DFT results

Calculations on LiY2AuO2Te2 (space group P-4m2) ([100] axis strained by +2.4%, remaining dimensions unchanged) with HSE06 hybrid DFT yield a mean distance to the nearest neighbour of 2.535 Å, a shortest distance from Li to its first shell of neighbours of 2.812 Å and a longest distance from Li to its first shell of neighbours of 2.883 Å.
Calculations on the (100) face of La2Pd2Ge (lanthanum palladium germanide) (space group P4/mbm) (d_slab = 11.3 Å) with r2SCAN meta-GGA yield a mean distance to the nearest neighbour of 2.803 Å, a distance between the film's outermost nuclei of 10.06 Å and a shortest distance between two atoms of 2.619 Å.
Calculations on ordered Mg0.6Cd0.4O (space group I4/mmm) (at the lattice parameters of Mg3Zn2O5) with r2SCAN meta-GGA yield a mean distance to the nearest neighbour of 2.003 Å and a mean distance from the Cd site to its 6 nearest neighbours of 2.190 Å.
Calculations on the (11-20) face of MgHfSn2 intermetallic (space group R-3m) (d_slab = 8.3 Å) with r2SCAN meta-GGA yield a mean distance to the nearest neighbour of 2.966 Å, a distance between the film's outermost nuclei of 6.807 Å and a shortest distance between two atoms of 2.879 Å.
With HSE06 hybrid DFT, we obtain for the (001) face of TiVO4 (titanium vanadium oxide) (space group C2/m) (d_slab = 18.5 Å) a mean distance to the nearest neighbour of 1.802 Å, a distance between the film's outermost nuclei of 18.46 Å and a shortest distance between two atoms of 1.553 Å.
With HSE06+D3, we obtain for AlFBrI (space group R3m) (at the lattice parameters of ScFBrI) a mean distance to the nearest neighbour of 2.535 Å and a mean distance from the Al site to its 3 nearest neighbours of 2.209 Å.
With r2SCAN meta-GGA, we obtain for the (100) surface of orthorhombic NiGe (space group Pnma) (10.6 Å film) a mean distance to the nearest neighbour of 2.342 Å, a distance between the film's outermost nuclei of 9.904 Å and a shortest distance between two atoms of 2.302 Å.
With r²SCAN+rVV10, we obtain for Sc2SeTe2 (space group R-3m) (+2.25% shear, axes [1-100] and [11-20]) a mean distance to the nearest neighbour of 2.817 Å, a shortest distance from Sc to its first shell of neighbours of 2.811 Å and a longest distance from Sc to its first shell of neighbours of 2.892 Å.
With r2SCAN meta-GGA, we obtain for FeSi-type RuSi (space group P213) (under biaxial strain of -3% in the (111) plane, other dimensions fixed) a mean distance to the nearest neighbour of 2.355 Å, a shortest distance from Si to its first shell of neighbours of 2.345 Å and a longest distance from Si to its first shell of neighbours of 2.915 Å.
Calculations on the (100) face of LaAu2Ag2 intermetallic (space group I4/mmm) (d_slab = 10.0 Å) with r2SCAN meta-GGA yield a mean distance to the nearest neighbour of 2.840 Å, a distance between the film's outermost nuclei of 8.100 Å and a shortest distance between two atoms of 2.726 Å.
Calculations on GeSc4Se7 (space group P-3m1) ([11-20] axis strained by +2.25%, remaining dimensions unchanged) with r²SCAN+rVV10 yield a mean distance to the nearest neighbour of 2.674 Å, a shortest distance from Se to its first shell of neighbours of 2.607 Å and a longest distance from Se to its first shell of neighbours of 2.895 Å.
With r2SCAN meta-GGA, we obtain for KMoOsO6 (potassium molybdenum osmium oxide) (space group P312) (remark: doubtful: two programs disagree under PBEsol) a mean distance to the nearest neighbour of 2.024 Å, a lattice constant c of 5.845 Å and a mean distance from the Mo site to its 6 nearest neighbours of 1.929 Å.
With r2SCAN meta-GGA, we obtain for beta-PbO2 (space group P42/mnm) (+1% biaxial strain in the (110) plane, other dimensions held) a mean distance to the nearest neighbour of 2.184 Å, a shortest distance from O to its first shell of neighbours of 2.174 Å and a longest distance from O to its first shell of neighbours of 2.203 Å.
Calculations on a nanosheet of HfP2O6F2 (space group P-3m1) (3 ML) with HSE06+D3 yield a mean distance to the nearest neighbour of 1.558 Å, a height between the outermost atoms of 18.56 Å and a mean spacing of the layers of 6.153 Å.
With HSE06+D3, we obtain for YSeI (space group Pmmn) (at the lattice parameters of YSI) a mean distance to the nearest neighbour of 2.819 Å and a mean distance from the Se site to its 4 nearest neighbours of 2.789 Å.
With GGA-PBEsol, we obtain for MnFe3CoNi intermetallic (space group Pm) (at the lattice parameters of MnFe3PdNi) a mean distance to the nearest neighbour of 2.466 Å and a mean distance from the Co site to its 12 nearest neighbours of 2.548 Å.
With r2SCAN meta-GGA, we obtain for Ta2PdSi2 (space group P4/mbm) (on the lattice of Hf2PdSi2) a mean distance to the nearest neighbour of 2.527 Å and a mean distance from the Ta site to its 15 nearest neighbours of 3.031 Å.
With r2SCAN meta-GGA, we obtain for the (100) face of Pt7ZnSi2 (platinum zinc silicide) (space group I4/mmm) (d_slab = 5.9 Å) a mean distance to the nearest neighbour of 2.468 Å, a distance between the film's outermost nuclei of 4.024 Å and a shortest distance between two atoms of 2.368 Å.
Calculations on ScHfTi2O4 (space group P2/m) (on the lattice of ScHfTi2N4) with r2SCAN meta-GGA yield a mean distance to the nearest neighbour of 2.162 Å and a mean distance from the O site to its 6 nearest neighbours of 2.187 Å.
Calculations on Sr3NbN3 (strontium niobium nitride) (space group Cmcm) (at the lattice parameters of Ca3NbN3) with GGA-PBEsol yield a mean distance to the nearest neighbour of 2.160 Å and a mean distance from the Sr site to its first shell of neighbours of 2.542 Å.
Calculations on the (11-20) surface of HfTi2C2 (space group R-3m) (6.3 Å film) with r2SCAN meta-GGA yield a mean distance to the nearest neighbour of 2.050 Å, a distance between the film's outermost nuclei of 4.602 Å and a shortest distance between two atoms of 1.962 Å.
Calculations on MgNi3S4 (space group P-43m) (on the lattice of MnNi3S4) with r2SCAN meta-GGA yield a mean distance to the nearest neighbour of 2.261 Å and a mean distance from the Mg site to its 4 nearest neighbours of 2.326 Å.
With GGA-PBEsol, we obtain for CdMoN2 (cadmium molybdenum nitride) (space group P63mc) (at the lattice parameters of ZnMoN2) a mean distance to the nearest neighbour of 1.985 Å and a mean distance from the Cd site to its 4 nearest neighbours of 2.138 Å.
Calculations on Y2VCo2 (space group Immm) (on the lattice of Y2TaCo2) with r2SCAN meta-GGA yield a mean distance to the nearest neighbour of 2.593 Å and a mean distance from the V site to its 4 nearest neighbours of 2.336 Å.